DFT results

Calculations on monolayer phosphorene on TiSe2 with r2SCAN+rVV10 yield an unrelaxed work of adhesion of 0.306 J/m², an out-of-plane spacing between the 2D layer and the electrode of 3.375 angstrom, a contact work function of 5.504 eV and a vacuum level (VL) shift due to the added sheet of -0.298 eV. Calculations on Ba2P2TeO9 (P-1) (evaluated at temperature T = 600 K) with r2SCAN yield a lattice contribution to the thermal conductivity of 0.91 W m⁻¹ K⁻¹, an isotopically pure κph of 0.91 W m⁻¹ K⁻¹, a polycrystalline lattice thermal conductivity (100 nm grain size) of 0.84 W m⁻¹ K⁻¹, a lattice thermal diffusivity (D_lat) of 0.38 mm²/s, a heat capacity at constant volume (Cv) of 2.39 MJ/(m³ K) and an anharmonic linewidth/frequency (heat-capacity-weighted, %) of 8.0. Calculations on Au2Cs3Br11 (010) (P21/c) (terminated by Br over Cs) with r2SCAN+rVV10 yield a vertical relaxation of surface bromine (negative towards the centre of the slab) of 0.77 angstrom. Calculations on TaLaBa2Se6 (R-3) with r2SCAN+D3(BJ)-ATM yield a lowest zone-centre optic mode frequency (negative when imaginary) of 32.33 cm⁻¹. Calculations on Y_Ba in Cu2BaO2 (I41/amd) (1-in-6 replacement) with HSE06 yield a ΔE_sub of 0.08 eV. With r2SCAN, we obtain for InRhHfMg (101) (P4mm) (terminated by Mg over In) a vacuum work function of 3.74 eV. Calculations on a-GeTeSe (atomic ratio Ge:Te:Se = 17:9:74) with r2SCAN+rVV10 (remark: a learned potential made the glass; its conductivities tend to be high) yield a k_min(300 K) in the Cahill-Pohl model of 0.23 W m⁻¹ K⁻¹, a Cahill-Pohl minimum thermal conductivity at high temperature of 0.24 W m⁻¹ K⁻¹, a longitudinal sound speed cL of 2.03 km s⁻¹ and a transverse sound velocity of 1.09 km s⁻¹. Calculations on a-BCN (atomic ratio B:C:N = 43:28:29, mass density 3.231 g cm⁻³) with r2SCAN+rVV10 (remark: a learned potential made the glass; the glass is under strong stress; this method failed its lab check; its conductivities tend to be low) yield a κAF at 300 K of 2.36 W m⁻¹ K⁻¹ and a thermal diffusivity (300 K) of 0.976 mm²/s. With r2SCAN, we obtain for PdNi4V (F-43m) a normalized volume derivative of the magnetic moment, (V/M)(dM/dV) of 5.96 and a bulk modulus (K) of 212 GPa. Calculations on SnLa3I3 (I4132) (element: Sn) with r2SCAN+rVV10 yield a span of ¹¹⁹Sn chemical isomer shifts among the tin sites of 0.00 mm/s and a ¹¹⁹Sn quadrupole splitting of 0.05 mm/s. Calculations on Ni2CaGeN (Cmcm) with r2SCAN yield a Ca-site Vzz of 3.02 ×10²¹ V/m², an electric field gradient asymmetry η at the calcium nucleus of 0.42, a magnitude of CQ(Ca) of 2.98 MHz, a highest Ca NQR frequency of 0.628 MHz, a Ni-site Vzz of 2.13 ×10²¹ V/m² and an electric field gradient asymmetry η at the nickel nucleus of 0.61. With r2SCAN+rVV10, we obtain for Rh2OS2 (R3m) a magnetic moment per atom of 0.00 μB per atom. With r2SCAN+U, with a core hole, we obtain for Fe2Sb2O5C2F14 (P1) (element: O) a maximum O 1s core-level shift between sites (r2SCAN+U) of 2.78 eV. With r2SCAN, we obtain for Zn2Au4Mg3 (C2/m) an absorptive part of the interband relative permittivity at 3 eV of 7.6 and an absorptive part of the interband relative permittivity at 5 eV of 3.6. With r2SCAN+U+rVV10, we obtain for Mn2CuCsCl8 (P-3) an energy above the convex hull of 83 meV atom⁻¹ and a density ρ of 3.23 g/cm³. Calculations on AlMg (100) (P4/mmm) with r2SCAN+rVV10 yield a vacuum work function of 3.97 eV. Calculations on SmSBr (Pmmn) with r2SCAN+rVV10 shifted to the HSE06 gap (remark: 4f levels left out) yield a direct absorption onset at α = 1 μm⁻¹ of 3.95 eV, a calculated absorption onset energy minus bandgap of 0.26 eV, a direct absorption onset at α = 10 μm⁻¹ of 4.23 eV, a direct optical absorption coefficient α at λ = 589 nm of 0.00 per μm and an ideal solar cell efficiency for a 0.5 μm thick absorber with direct absorption only of 0.1 %. Calculations on HfRuI6 (P-31m) (+0.75% biaxial strain in the (0001) plane) with HSE06+D3 yield a calculated Eg (direct) of 2.652 eV, a strain energy per atom of 0.074 meV atom⁻¹ and a mean in-plane stress (negative in compression) of 0.088 GPa. Calculations on Al10Ni2NbTaTi2 (I4/mmm) with PBEsol yield a DOS near EF (about ±0.4 eV) of 0.776 states/eV per atom, a spin polarisation in the vicinity of the Fermi level of 2.26 %, a modulus of rigidity (Hill average) of 75.39 GPa, a Young's modulus (Voigt–Reuss–Hill average) of 189.8 GPa, an elastic tensor component C11 of 291.8 GPa and an elastic tensor component C12 of 38.59 GPa. Calculations on Gd4Zr3O12 (P1) with r2SCAN yield a magnetic moment per atom of 0.00 μB per atom. With r2SCAN, we obtain for SnPd4Ca2Sb3 (P-4m2) a total DOS at the Fermi energy calculated with SOC of 0.50 per eV per atom. Calculations on Ga2CuSc8 (C2/m) with r2SCAN yield an elastic tensor component C46 of 4.0 GPa. Calculations on C14H10BrNS (P-1) with r2SCAN+rVV10 yield a nearest-neighbour bond length d(C–H) of 1.08 angstrom, a nearest-neighbour bond length d(C–N) of 1.29 angstrom, a NN C–C separation of 1.39 angstrom, a nearest-neighbour bond length d(C–S) of 1.73 angstrom and a nearest-neighbour bond length d(C–Br) of 1.90 angstrom. Calculations on K4ZrO4 (P-1) with r2SCAN yield an energy above the convex hull of 0.0 meV atom⁻¹, an E_coh per atom of 4.52 eV atom⁻¹ and a density ρ of 2.81 g/cm³. With r2SCAN+rVV10, we obtain for PdBa2Br6 (P21/c) an energy above the convex hull of 21 meV atom⁻¹, an E_coh per atom of 3.79 eV atom⁻¹ and a density ρ of 4.95 g/cm³. Calculations on TaPdB (Cmcm) with r2SCAN yield an incompressibility of 258 GPa. Calculations on L12 TiZn3 (Pm-3m) with r2SCAN yield a Fermi velocity (RMS average) of 3.68 10⁵ m/s, an ωp (E ∥ a) of 3.81 eV, a plasma frequency for light polarized along b of 3.81 eV and a ħω_p,c of 3.81 eV. With r2SCAN, we obtain for Ga2SrO4 (P21/c) an E_form of -2.46 eV atom⁻¹. With HSE06, we obtain for C22H32Cl2Cu2N6O10 (P-1) a calculated energy gap of 3.21 eV. Calculations on L21 AlNbFe2 with r2SCAN yield a mean atomic volume of 12.7 A^3/atom. Calculations on AgCo2Hf2 (P4/mbm) with PBEsol yield a calculated energy gap of 0.00 eV. With HSE06, we obtain for V_Sr in TaRhSr4O8 (Cmmm) (on the 4j site with fractional coordinates 0, 0.15, 0.5) (remark: further charges may be stable) a double acceptor level (-/2-) above Ev of 0.82 eV and a double acceptor level (-/2-) below Ec of 2.68 eV.